r2SCAN gives a neutral Co monovacancy in Co5Y8 (P21/c) (lattice site 4e, (x, y, z) = (0.34, 0.03, 0.22), at the Co-rich chemical potential) a ΔE_f of 0.50 eV. r2SCAN predicts that a neutral Si monovacancy in Fe3C-type Pd3Si (μ_Si at the Si-rich limit) has a ΔE_f of 2.90 eV.